DFT-r2SCAN run on Ta2Ru5AlB2 [P4/mbm] (remark: metallic, and in good metals electrons carry most of the heat) finished: Pugh's ductility index (B/G) = 1.78, speed of sound (longitudinal) = 6.47 km/s, shear wave velocity = 3.67 km/s, mean acoustic wave velocity = 4.08 km/s, ΘD = 520 K, theoretical minimum κL = 1.4 W/m·K
DFT-r2SCAN run on NiGa [P6/mmm] (remark: metallic, and in good metals electrons carry most of the heat) finished: Pugh's ductility index (B/G) = 1.79, speed of sound (longitudinal) = 5.77 km/s, shear wave velocity = 3.26 km/s, mean acoustic wave velocity = 3.63 km/s, ΘD = 450 K, theoretical minimum κL = 1.2 W/m·K
DFT-r2SCAN run on ZrNb5 [Cmmm] (remark: metallic, and in good metals electrons carry most of the heat) finished: Pugh's ductility index (B/G) = 6.17, speed of sound (longitudinal) = 4.74 km/s, shear wave velocity = 1.73 km/s, mean acoustic wave velocity = 1.96 km/s, ΘD = 220 K, theoretical minimum κL = 0.64 W/m·K
DFT-r2SCAN run on Gd2CBr [P63/mmc] (remark: metallic, and in good metals electrons carry most of the heat) finished: Pugh's ductility index (B/G) = 1.55, speed of sound (longitudinal) = 4.12 km/s, shear wave velocity = 2.43 km/s, mean acoustic wave velocity = 2.69 km/s, ΘD = 288 K, theoretical minimum κL = 0.64 W/m·K
DFT-r2SCAN run on K2Mg(CO3)2 [R-3m] finished: Pugh's ductility index (B/G) = 2.35, speed of sound (longitudinal) = 5.99 km/s, shear wave velocity = 3.12 km/s, mean acoustic wave velocity = 3.50 km/s, ΘD = 455 K, theoretical minimum κL = 1.3 W/m·K
r2SCAN+U run on NaCoPO4 [P21/c] finished: Pugh's ductility index (B/G) = 2.54, speed of sound (longitudinal) = 5.01 km/s, shear wave velocity = 2.55 km/s, mean acoustic wave velocity = 2.85 km/s, ΘD = 354 K, theoretical minimum κL = 0.98 W/m·K
DFT-r2SCAN run on MnPt2Cu6 [C2/m] (remark: metallic, and in good metals electrons carry most of the heat) finished: Pugh's ductility index (B/G) = 2.91, speed of sound (longitudinal) = 4.61 km/s, shear wave velocity = 2.24 km/s, mean acoustic wave velocity = 2.52 km/s, ΘD = 321 K, theoretical minimum κL = 0.93 W/m·K
r2SCAN+U run on TiVO4 [Cm] finished: Pugh's ductility index (B/G) = 2.79, speed of sound (longitudinal) = 8.05 km/s, shear wave velocity = 3.96 km/s, mean acoustic wave velocity = 4.45 km/s, ΘD = 591 K, theoretical minimum κL = 1.8 W/m·K
DFT-r2SCAN run on Hf2Co2Si [Cmmm] (remark: metallic, and in good metals electrons carry most of the heat) finished: Pugh's ductility index (B/G) = 2.05, speed of sound (longitudinal) = 4.50 km/s, shear wave velocity = 2.45 km/s, mean acoustic wave velocity = 2.73 km/s, ΘD = 326 K, theoretical minimum κL = 0.84 W/m·K
DFT-r2SCAN run on Zr4AgAuC2 [Amm2] (remark: metallic, and in good metals electrons carry most of the heat) finished: Pugh's ductility index (B/G) = 2.47, speed of sound (longitudinal) = 5.23 km/s, shear wave velocity = 2.68 km/s, mean acoustic wave velocity = 3.00 km/s, ΘD = 349 K, theoretical minimum κL = 0.90 W/m·K
DFT-r2SCAN run on LaZn2 [P6/mmm] (remark: metallic, and in good metals electrons carry most of the heat) finished: Pugh's ductility index (B/G) = 2.96, speed of sound (longitudinal) = 3.41 km/s, shear wave velocity = 1.64 km/s, mean acoustic wave velocity = 1.85 km/s, ΘD = 194 K, theoretical minimum κL = 0.46 W/m·K
DFT-r2SCAN run on Y3Pt12Al [P4/mmm] (remark: metallic, and in good metals electrons carry most of the heat) finished: Pugh's ductility index (B/G) = 2.69, speed of sound (longitudinal) = 4.23 km/s, shear wave velocity = 2.11 km/s, mean acoustic wave velocity = 2.37 km/s, ΘD = 276 K, theoretical minimum κL = 0.72 W/m·K
r2SCAN+rVV10 run on gamma-Sr2GeSe4 finished: Pugh's ductility index (B/G) = 1.92, speed of sound (longitudinal) = 3.51 km/s, shear wave velocity = 1.95 km/s, mean acoustic wave velocity = 2.17 km/s, ΘD = 211 K, theoretical minimum κL = 0.44 W/m·K
r2SCAN+rVV10 run on antifluorite Na2Se [Fm-3m] finished: Pugh's ductility index (B/G) = 1.63, speed of sound (longitudinal) = 4.29 km/s, shear wave velocity = 2.49 km/s, mean acoustic wave velocity = 2.76 km/s, ΘD = 279 K, theoretical minimum κL = 0.59 W/m·K
r2SCAN+U run on Ba4YFe3O12 [P-1] finished: Pugh's ductility index (B/G) = 3.39, speed of sound (longitudinal) = 5.09 km/s, shear wave velocity = 2.34 km/s, mean acoustic wave velocity = 2.64 km/s, ΘD = 324 K, theoretical minimum κL = 0.93 W/m·K
DFT-r2SCAN run on Na5WO4N [Cmc21] finished: Pugh's ductility index (B/G) = 1.68, speed of sound (longitudinal) = 5.22 km/s, shear wave velocity = 3.01 km/s, mean acoustic wave velocity = 3.34 km/s, ΘD = 417 K, theoretical minimum κL = 1.1 W/m·K
r2SCAN+rVV10 run on Bi2MgSe4 [R-3m] finished: Pugh's ductility index (B/G) = 1.70, speed of sound (longitudinal) = 3.15 km/s, shear wave velocity = 1.81 km/s, mean acoustic wave velocity = 2.01 km/s, ΘD = 200 K, theoretical minimum κL = 0.42 W/m·K
r2SCAN+rVV10 run on NaSnSb [P63mc] finished: Pugh's ductility index (B/G) = 1.66, speed of sound (longitudinal) = 3.22 km/s, shear wave velocity = 1.86 km/s, mean acoustic wave velocity = 2.07 km/s, ΘD = 196 K, theoretical minimum κL = 0.39 W/m·K
r2SCAN+U run on ScCrO3 [Pnma] finished: Pugh's ductility index (B/G) = 2.03, speed of sound (longitudinal) = 8.63 km/s, shear wave velocity = 4.70 km/s, mean acoustic wave velocity = 5.24 km/s, ΘD = 725 K, theoretical minimum κL = 2.2 W/m·K
DFT-r2SCAN run on Mn2RhSe4 [C2/m] (remark: metallic, and in good metals electrons carry most of the heat) finished: Pugh's ductility index (B/G) = 3.03, speed of sound (longitudinal) = 4.09 km/s, shear wave velocity = 1.96 km/s, mean acoustic wave velocity = 2.20 km/s, ΘD = 244 K, theoretical minimum κL = 0.62 W/m·K
DFT-r2SCAN run on Ba4LaPd3O12 [C2/m] (remark: metallic, and in good metals electrons carry most of the heat) finished: Pugh's ductility index (B/G) = 2.86, speed of sound (longitudinal) = 4.82 km/s, shear wave velocity = 2.36 km/s, mean acoustic wave velocity = 2.65 km/s, ΘD = 317 K, theoretical minimum κL = 0.86 W/m·K
DFT-r2SCAN run on La4Ni3Ru [Pmm2] (remark: metallic, and in good metals electrons carry most of the heat) finished: Pugh's ductility index (B/G) = 5.87, speed of sound (longitudinal) = 2.96 km/s, shear wave velocity = 1.10 km/s, mean acoustic wave velocity = 1.25 km/s, ΘD = 131 K, theoretical minimum κL = 0.36 W/m·K
DFT-r2SCAN run on Ba8NiAu3 [C222] (remark: metallic, and in good metals electrons carry most of the heat) finished: Pugh's ductility index (B/G) = 1.86, speed of sound (longitudinal) = 2.19 km/s, shear wave velocity = 1.22 km/s, mean acoustic wave velocity = 1.36 km/s, ΘD = 111 K, theoretical minimum κL = 0.19 W/m·K
r2SCAN+rVV10 run on MgAl2Te3Se [P1] finished: Pugh's ductility index (B/G) = 1.87, speed of sound (longitudinal) = 3.69 km/s, shear wave velocity = 2.06 km/s, mean acoustic wave velocity = 2.29 km/s, ΘD = 219 K, theoretical minimum κL = 0.45 W/m·K